Computed values

HSE06 gives LuAgS2 (I41md) a magnetic moment per formula unit of 0.00 μB.